Simulation summary

We ran PET-OMAD-S (machine-learned potential) on monoclinic Mg₂La₈Ag₄ZnCu [P2/m] and found that its volume is 26.7 Å³/atom.
We ran r2SCAN+SOC on mobile holes (h⁺) in cubic NaBaIrH₆ [F-43m] (remark: The holes are so heavy that they may hop rather than move in bands, which the calculation assumes) and found that its Seebeck coefficient at 600 K (doping 1e+18 per cm³) is 827 μV/K, its Seebeck coefficient at 600 K (doping 1e+19 per cm³) is 628 μV/K, its Seebeck coefficient at 600 K (doping 1e+20 per cm³) is 429 μV/K and its Seebeck coefficient at 600 K (doping 1e+21 per cm³) is 227 μV/K.
When a missing S atom in monoclinic CsKZrS₃ [C2/c] (Wyckoff position 4e at (0, 0.79, 0.25)) is calculated with r2SCAN+rVV10 with HSE06 band edges (remark: further charges may be stable), the emission width at 300 K (hole capture at charge +1) is 0.46 eV.
We ran r²SCAN on an AuCu contact on ZnO(10-10) and found that its interface energy is 1.17 J/m².
We ran r²SCAN on NiRuBe2 [Fm-3m] and found that its volume is 9.7 Å³/atom.
When ErHPo [P-6m2] is calculated with r²SCAN, the electron mass (in the ab plane) is 0.43 m_e and the electron mass (along c) is 0.26 m_e.
We ran r2SCAN+SOC on monoclinic NaGeCl₃ [P2₁/c] and found that its r2SCAN gap with the coupling is 3.73 eV.
We ran r2SCAN+rVV10 with HSE06 band edges on a Sb(0001) coating on Y₂SiO₅(001) and found that its electron barrier is 3.72 eV.
We ran r²SCAN on monoclinic Pb₂NpTeO₈ [P2₁/c] and found that its electrons per atom (filled shells, Np 5f) is 3.6, its band centre from the valence band top (filled shells, Np 5f) is -1.72 eV, its electrons per atom (filled shells, Te 5s) is 0.7, its band centre from the valence band top (filled shells, Te 5s) is -9.60 eV, its electrons per atom (filled shells, Te 5p) is 1.2 and its band centre from the valence band top (filled shells, Te 5p) is -5.56 eV.
We ran r²SCAN on SrYAu2Ga4 [Amm2] and found that its width of hyperbolic range is 0.00 eV and its mean interband ε2 from 800 to 2500 nm is 36.
When rhombohedral TlIn₂AcI₆ [R3] is calculated with r2SCAN+rVV10, the electrons per atom (filled shells, Tl 6s) is 2.0, the band centre from the valence band top (filled shells, Tl 6s) is -4.57 eV, the electrons per atom (filled shells, Tl 6p) is 0.9, the electrons per atom (filled shells, In 5s) is 2.0, the band centre from the valence band top (filled shells, In 5s) is -2.72 eV and the electrons per atom (filled shells, In 5p) is 0.9.
We ran r²SCAN on BaAu6Sb2 [P4/mmm] and found that its mean Bader charge (Ba) is 1.38 e, its mean Bader charge (Au) is -0.23 e and its mean Bader charge (Sb) is 0.01 e.
When Fr2LiAl3F12 [R-3m] is calculated with r²SCAN, the field gradient Vzz (Al) is -2.97 ×10²¹ V/m², the field gradient's asymmetry (Al) is 0.08, the quadrupole coupling size (Al) is 10.5 MHz and the highest NQR line (Al) is 3.15 MHz.
When the (110) surface plane of orthorhombic Zr₂Ni₂In [Cmmm] (d_slab = 15.0 Å) is calculated with GGA-PBEsol, the work function is 3.71 eV.
We ran r2SCAN+rVV10 with HSE06 band edges on I-42d CuGaSe2(101) on P3121 BaZnO2(10-12), fit 2 and found that its valence offset (film less substrate) is 1.71 eV and its conduction offset (film less substrate) is -0.907 eV.
When tetragonal CsKNpO₄ [I4mm] is calculated with r²SCAN, the energy above hull is 15 meV/atom, the cohesive energy is 5.16 eV/atom, the density is 5.75 g/cm³ and the formation energy with spin-orbit coupling is -2.729 eV/atom.
When orthorhombic CsCuHfSe₂S [Cmcm] is calculated with r2SCAN+rVV10, the energy of formation is -1.39 eV/atom.
When hexagonal Ba₃SmRu₂O₉ [P6₃/mmc] is calculated with r²SCAN, the electron mass (in the ab plane) is 2.2 m_e and the electron mass (along c) is 1.3 m_e.
We ran r²SCAN on cubic Sr₁₁In₇ [Fm-3m] and found that its zero point swelling is 0.34 % of volume, its volume at 300 K is 39.91 Å³/atom, its density at 300 K is 4.09 g/cm³, its static bulk modulus is 25 GPa, its bulk modulus at 0 K is 25 GPa and its bulk modulus at 300 K is 24 GPa.
We ran r²SCAN on orthorhombic Y₅Ru₂In₂ [Cmce] and found that its resistivity times mean free path along worst axis is 58.7 ×10⁻¹⁶ Ω m².
We ran r²SCAN on cubic MgTiFe₄ [F-43m] and found that its site moments (Mg) is -0.17 μB, its site moments (Ti) is -1.36 μB and its site moments (Fe) is 2.50 μB.
When Mg replacing Si neighboring a C interstitial in 4H-SiC [P6₃mc] is calculated with HSE (remark: Mg_Si–C_i can rearrange into a lower defect), the binding energy (positive if they attract) (Mg_Si(-1) + C_i(+2) → Mg_Si–C_i(+1)) is 2.57 eV, the binding energy (positive if they attract) (Mg_Si(-1) + C_i(+1) → Mg_Si–C_i(0)) is 2.63 eV, the binding energy (positive if they attract) (Mg_Si(-2) + C_i(+1) → Mg_Si–C_i(-1)) is 1.91 eV and the binding energy (positive if they attract) (Mg_Si(-2) + C_i(0) → Mg_Si–C_i(-2)) is 0.96 eV.
When hexagonal NH₄Ni(HCO₂)₃ [P6₃] is calculated with r2SCAN+rVV10, the calculated band gap is 3.61 eV.
When hexagonal BaBi [P-6m2] is calculated with r²SCAN, the energy of formation is -1.08 eV/atom.